Simulation summary

Crystal  Space group  Method  Plasma frequency [eV]  Rms Fermi velocity [×10⁵ m/s]  Resistivity times mean free path [×10⁻¹⁶ Ω m²]  Lowest plasma frequency [eV]  Highest plasma frequency [eV]  Resistivity times mean free path along best axis [×10⁻¹⁶ Ω m²]
monoclinic intermetallic SrAuZn11  C2/m  r2SCAN meta-GGA  5.76  7.82  12.5  4.90  6.71  10.4
Ba2In3Bi2  C2/m  r2SCAN+rVV10  2.99  5.76  33.7  2.09  3.69  22.8
monoclinic intermetallic La2Ir2Al  C2/c  r2SCAN meta-GGA  2.27  3.32  33.9  2.14  2.49  28.6
V4CrGa  C2/m  r2SCAN meta-GGA  1.90  1.71  25.2  1.66  2.27  18.4
hexagonal yttrium iron cobalt boride (YFe3CoB)  P6/mmm  r2SCAN meta-GGA  1.92  2.15  30.4  1.88  1.98  28.9
tetragonal intermetallic Ti2AgAu  P4mm  r2SCAN meta-GGA  3.84  4.35  14.9  2.87  4.24  12.1
rhombohedral intermetallic DyAu3Al7  R-3c  r2SCAN meta-GGA  3.56  6.98  28.6  2.13  4.08  22.3
tetragonal yttrium ruthenium rhodium carbide (YRuRh2C)  P4/mmm  r2SCAN meta-GGA  3.89  3.46  12.4  3.61  4.40  9.51
hexagonal intermetallic SrCo2Ga  P63/mmc  r2SCAN meta-GGA  4.38  6.66  19.0  0.76  5.34  12.9
tetragonal intermetallic Zr2IrAu  P4/mmm  r2SCAN meta-GGA  5.02  4.59  9.60  3.15  5.73  7.38
TmPtSi  Pnma  r2SCAN meta-GGA  4.24  5.74  16.6  3.48  5.24  10.5
NbV3C2P2  P3m1  r2SCAN meta-GGA  3.95  4.26  13.9  3.89  4.08  13.8
Sc3O2Se2  C2/m  r2SCAN meta-GGA  2.30  2.60  26.0  1.45  2.94  16.9
CaNi2Zn10  Fmmm  r2SCAN meta-GGA  4.98  6.09  13.3  4.87  5.12  12.7
monoclinic intermetallic Sc2Mg3Ga3  Pm  r2SCAN meta-GGA  3.96  5.24  18.0  3.29  4.43  15.7
orthorhombic intermetallic MgRhIn3  Cmcm  r2SCAN meta-GGA  5.47  8.12  14.2  4.96  6.34  11.2